β-Ga2O3 (No. 12), (Ga_{i}–S_{O}) defect complex
functional: HSE06 hybrid DFT
remark: S_O–Ga_i(+7) may not be converged
magnetic moment (q = +7): 0 μB

3C-SiC (F-43m), Al on Si's site
functional: HSE06 hybrid DFT
magnetic moment (q = -1): 0 μB

monoclinic HfO2, (H_{i}–v_{Hf}) defect complex
functional: HSE06 hybrid DFT
magnetic moment (q = -1): 0 μB
magnetic moment (q = -3): 0 μB